First-principles data

Li₃Bi₂PuSe₆ [C2/m]
functional: r2SCAN
electron DOS effective mass: 12 mₑ
effective conduction band density of states (300 K): 1e+21 cm⁻³
energy distance to the next-lowest conduction band with the same spin orientation: 0.00 eV
m*_DOS,h: 21 mₑ
effective density of states in the valence band at 300 K: 2.5e+21 cm⁻³
separation of the two highest valence bands in the VBM spin channel: 0.09 eV

potassium hexachlorotungstate(V) (KWCl₆) [C2/c]
functional: r²SCAN+U+rVV10
maximum local spin magnetic moment μ_spin within a sphere: 0.63 μ_B
average spin splitting within 1 eV below the valence band maximum: 0.020 eV
mean spin splitting ⟨ΔEs⟩ of the empty bands (lowest 1 eV): 0.046 eV
altermagnetic stabilisation energy, min E_other − min EAM: 0.2 meV per magnetic atom

LiAlTeSe [Cc]
functional: HSE06
computed lowest direct bandgap: 3.30 eV
bandgap calculated with spin–orbit coupling (SOC): 3.15 eV
computed lowest direct energy gap with spin–orbit effects: 3.15 eV

BaSc₂Ni₉ [R3̄m]
functional: r²SCAN + SOC
spin-only saturation magnetization μ₀M_s: 0.14 T

Ca₃Ni₂ [R3̄]
functional: r2SCAN
density of states at the Fermi level: 0.47 per eV per atom

K₂SmYO₄ [P2/m]
functional: r2SCAN
electron DOS effective mass: 0.88 mₑ
effective conduction band density of states (300 K): 2.1e+19 cm⁻³
splitting between the lowest and second-lowest conduction bands: 0.07 eV
effective mass of holes: 2.5 mₑ
m*_DOS,h: 5.1 mₑ
effective density of states in the valence band at 300 K: 2.9e+20 cm⁻³

NbRhCo2Ni2 [Imm2]
functional: PBEsol
mean atomic volume: 11.9 Å^3/atom

Sr₅Au₂N₂ [C2/m]
functional: r²SCAN+rVV10
bare Drude plasma energy: 1.78 eV
minimum unscreened ħω_p over polarizations: 1.50 eV
lowest plasmon energy: 9.58 eV
total solar absorptance of an opaque surface: 63 %
visible light transmission (VLT) through a 10 nm film: 47 %
spectral width of the hyperbolic regime: 0.00 eV

RbBaUBr6 [P-31c]
functional: r²SCAN+U
n(Rb 4p) per atom summed over filled states: 6.0
normalized first moment of the occupied Rb 4p projected density of states about the VBM: -11.37 eV
n(Ba 5p) per atom summed over filled states: 6.0
normalized first moment of the occupied Ba 5p projected density of states about the VBM: -13.42 eV
n(U 6d) per atom summed over filled states: 1.7
n(U 5f) per atom summed over filled states: 3.2

Sc3Ni4Si4 [Immm]
functional: r2SCAN
root-mean-square displacement of Sc along one axis at 298 K: 0.071 Å
root-mean-square displacement of Ni along one axis at 298 K: 0.069 Å
root-mean-square displacement of Si along one axis at 298 K: 0.067 Å

Hf₄ZnC₂As [P6̄m2]
functional: r2SCAN
principal component of the electric field gradient at the zinc site: -12.0 ×10²¹ V/m²
ηQ(Zn): 0.00
magnitude of CQ(Zn): 35.5 MHz
Zn NQR frequency ν_NQR (highest line): 10.7 MHz
principal component of the electric field gradient at the carbon site: 0.12 ×10²¹ V/m²
ηQ(C): 0.00

V₇Fe [I4/mmm]
functional: r2SCAN
Néel point: 134 K
mean-field estimate of the ordering temperature: 242 K
Weiss constant θ: -504 K
magnon bandwidth: 200 meV
spin-wave velocity along the fastest direction: 43 km s⁻¹

GaUCl₅ [C2/c]
functional: r²SCAN+U
E_above_hull: 160 meV atom⁻¹
density: 3.41 g/cm3

V₂MoIr [P4/mmm]
functional: r²SCAN + SOC
m_orb(V) for M ∥ c: 0.004 μ_B
μ_orb of V (spins ∥ a): 0.005 μ_B
μ_orb of Mo (spins ∥ a): -0.002 μ_B

Sn₂GeSeTe₂ [P3m1], -3% biaxial strain in the (0001) plane, other dimensions held
functional: r2SCAN
mean NN distance: 2.873 Å
shortest center-to-vertex distance in the Ge coordination polyhedron: 2.824 Å
d_max from Ge to its first coordination shell: 3.139 Å

Y₃Rh₂Zn₉ [Immm]
functional: r2SCAN
C44: 26.1 GPa
C55: 54.3 GPa
C66: 53.5 GPa

CrIr₂Al₈ [Immm]
functional: r2SCAN
mean Bader charge on chromium atoms: -0.97 e
mean Bader charge on iridium atoms: -5.18 e
mean Bader charge on aluminum atoms: 1.42 e

Pu₂Cl₃F [C2/m]
functional: r²SCAN+rVV10
total spin moment (SOC included): 11.72 μB per formula unit

niobium nitride (100) (Fm3̄m)/Ca₂PI(101̄4) (R3̄m)
functional: r²SCAN+rVV10
remark: this method failed a lab check: work of separation
work of separation: 0.761 J m-2

Zr₂Mo₃Cr [R3̄m]
functional: r²SCAN + SOC
magnetic anisotropy constant K: 0.25 MJ/m³
magnetocrystalline energy: 0.17 meV per magnetic atom

molybdic anhydride (MoO₃) [Pna2₁], (110) facet, 2 O termination above Mo₂O₃, from the bulk band edges
functional: r2SCAN
CBM depth below vacuum: 5.90 eV
experiment: MoO3 (Pnma): surface electron affinity = 6.4 eV

MgTi₄SnC₂ [P6̄m2]
functional: r2SCAN
mean Bader charge on magnesium atoms: 1.01 e
mean Bader charge on titanium atoms: 1.05 e
mean Bader charge on tin atoms: -0.87 e

Ca₆Ag₂Au [Immm]
functional: r2SCAN
n(Ag 4d) per atom summed over filled states: 9.9
occupied Ag 4d band centre relative to EF: -5.26 eV
n(Au 5d) per atom summed over filled states: 9.9
occupied Au 5d band centre relative to EF: -4.34 eV

Ag₂SiS₃ [Cc]
functional: PBEsol
remark: doubtful
harmonic mean of the directional hole effective masses: 0.768 mₑ

Ca3Ti2O7 [Cmc21], Ti vacancy, in the growth that favours it most
functional: r²SCAN with HSE06 band edges
remark: further charges may be stable
defect formation enthalpy with the Fermi energy at midgap: 3.69 eV

ScPt5In2 [I4/mmm], +0.75% biaxial strain in the (001) plane
functional: r²SCAN-L
density of states within about 0.2 eV of the Fermi energy: 0.263 states/eV per atom

Cs₂Sn₂Cl₅I [Amm2], +2% biaxial strain in the (001) plane
functional: HSE06
lowest zone-center optical phonon frequency (negative if imaginary): -117.8 cm^-1

Mg2AlGeP [P21/m]
functional: PBEsol+D3(BJ)
computed band gap: 0.00 eV

Bi2TiO5 [Cmc21]
functional: r2SCAN
κL along the highest-κ direction at 300 K (r2SCAN, BTE): 1.56 W/m·K

CoNi₃ [R3̄m], (101̄0) facet, 5.6 Å film
functional: PBEsol
workfunction: 4.87 eV

Sr4Au6GaSi [Fmm2]
functional: AM05
density of states within about 0.4 eV of the Fermi energy: 0.475 states/eV per atom

CaNiIn₂ [Cmcm]
functional: r2SCAN
plasma frequency: 4.6 eV
root-mean-square Fermi velocity: 0.62 ×10⁶ m/s
Fermi-level density of states g(EF) summed over spin: 0.46 per eV per atom
electron-phonon coupling strength: 0.28
electron–phonon transport coupling constant λtr: 0.27
phonon energy at which the cumulative transport electron-phonon coupling reaches half its total: 13 meV